According to r2SCAN, CdBaLi2Sb2 (P3m1, trigonal) has a unit cell volume of 163.1 Å³ and a number of formula units Z of 1.

At the r2SCAN level, ScBiAu2O4 (P-3m1, trigonal) shows a unit cell volume of 127.7 Å³ and a number of atoms in the cell of 8.

According to SevenNet-l3i5 (machine-learned potential), GaRh2CaSi (I4mm, tetragonal) has a unit cell volume of 177.8 Å³ and a number of formula units Z of 2.

According to r2SCAN, Ru2EuP2 (I4/mmm, tetragonal) has a unit cell volume of 174.5 Å³ and a number of formula units Z of 2.

According to revTPSS, B3P2Sb (P3m1, trigonal) has a unit cell volume (6 atoms) of 82.05 Å³.

According to PET-MAD-S 1.6 (machine-learned potential), AuPd3Ca2Si4 (C222, orthorhombic) has a unit-cell volume of 353.8 Å³ and a number of atoms in the cell of 20.

At the HSE06 level, TiSn2O6 (Pnn2) shows a volume of the conventional unit cell of 207.0 Å³, a number of formula units Z of 2 and a volume per atom of 11.50 Å³.

According to rMS-RPBEl, Al3FeTaZr (R3m, rhombohedral) has a unit cell volume (hexagonal axes) of 287.0 Å³ and a number of atoms in the cell of 18.